Computed values

According to DFT-HSE06, ilmenite-type LiAsO3 (R-3) has a computed VBM–CBM gap of 6.00 eV. At the DFT-r2SCAN level, BeIr2LuSi (I4mm) shows a computed VBM–CBM gap of 0.00 eV. According to GW (G₀W₀@PBEsol), cubic cadmium(II) fluoride has a computed VBM–CBM gap of 5.44 eV. Measurements on CdF2 (Fm-3m) find a band gap of 8.0 eV (cubic fluorite). According to DFT-PBEsol, Ga2Al2Ca (P-3m1) has a computed VBM–CBM gap of 0.00 eV.